Computed values

Au (111) on top of CuAlSe₂ (103); r²SCAN+rVV10 (remark: this method failed a lab check: work of separation); ideal work of separation (W_sep): 1.03 J m-2
δ-germanium(IV) sulfide, (1 1 0)-oriented surface, S termination above Ge; r²SCAN+rVV10; E_surf: 0.70 J m-2
scandium(III) chloride (R-3, rhombohedral), for T = 300 K; r²SCAN+rVV10; κL,a: 3.6 W/m-K; b-axis lattice thermal conductivity: 3.6 W/m-K; lattice thermal conductivity κl in the c direction: 0.82 W/m-K
SrRu3O12 (R3c); r2SCAN meta-GGA; partial DOS of Sr 4d states at EF per eV and Sr atom: 0.10; partial DOS of Ru 4d states at EF per eV and Ru atom: 1.23; partial DOS of O 2p states at EF per eV and O atom: 0.50
C12H12CdI2N6 (P-1); HSE06 hybrid DFT; calculated direct band gap: 2.33 eV; calculated SOC-corrected band gap: 2.23 eV; calculated smallest same-k valence-to-conduction gap with SOC: 2.23 eV
ordered CdS₀.₅Se₀.₅ (P-4m2, tetragonal), under biaxial strain of +3% in the (110) plane; PET-OMAD-S (machine-learned potential); atomic volume: 26.7 Å^3/atom
YbAu₃ (Pmmn, orthorhombic), (0 0 1)-oriented surface, thickness t = 5.2 Å; MACE-MPA-0 (machine-learned potential) (remark: doubtful: the cells may differ in a second way, such as a distortion that only some of them made, so their differences needn't come from the stated change); E_surf: 0.55 J m-2
amorphous Al₀.₅₄Na₀.₂₅P₀.₁₁Si₀.₁O₁.₄₁; r²SCAN+rVV10 (remark: a learned potential made the glass); dielectric constant (electronic part): 2.43; static relative permittivity: 7.17
CoAg₂Cu₂ (I4/mmm, tetragonal), (0 0 1)-oriented surface, thickness t = 9.0 Å; GAM; calculated electronic band gap: 0.00 eV
ScVₓAs₁₋ₓO₄ (x = 0.5) (I4₁/amd, tetragonal), randomly substituted solid solution; r2SCAN meta-GGA; ΔH_mix: -0.3 meV/atom; regular-solution interaction parameter: -0.008 eV per shared site; crystallographic density Dx: 4.09 g/cm³; excess volume relative to Vegard's law: 0.0 %
BiInTa₂O₈ (P-1, triclinic); r2SCAN meta-GGA; mean force-constant self-term for Bi: 179 N/m; mean force-constant self-term for In: 242 N/m; mean force-constant self-term for Ta: 485 N/m; mean force-constant self-term for O: 209 N/m
TiRhIrZn (F-43m), (100) surface, ending in half a plane of RhIr over TiZn; r2SCAN meta-GGA; isotropic part of the surface stress tensor (positive for tension): 2.5 N/m
gallium(III) oxide (R3m, rhombohedral), under biaxial strain of -0.5% in the (0001) plane; HSE06 hybrid DFT; calculated minimum direct band gap: 3.810 eV; vs experiment: unstrained Ga2O3 (β, C2/m): smallest direct gap = 4.9 eV (ARPES)
AgCuAl₂S₄ (I-42m, tetragonal); r2SCAN meta-GGA; one-dimensional rms displacement of Ag atoms at 298 K: 0.147 Å; one-dimensional rms displacement of Cu atoms at 298 K: 0.132 Å; one-dimensional rms displacement of Al atoms at 298 K: 0.094 Å; one-dimensional rms displacement of S atoms at 298 K: 0.098 Å
C₅H₆O₄ (P-1, triclinic); r²SCAN+rVV10; electron effective mass me* at 19° from a: 1.7 m_0; electron effective mass at 18° from [1−1−1]: 7.9 m_0; electron effective mass at 11° from [11−1]: 13 m_0
CaSn₂O₃ (Pnma, orthorhombic), conduction-band electrons; HSE06 with spin–orbit coupling; maximum power factor divided by relaxation time at 300 K: 3.9 ×10¹⁰ W/(m K² s); maximum power factor divided by relaxation time at 600 K: 10 ×10¹⁰ W/(m K² s); maximum power factor divided by relaxation time at 900 K: 17 ×10¹⁰ W/(m K² s)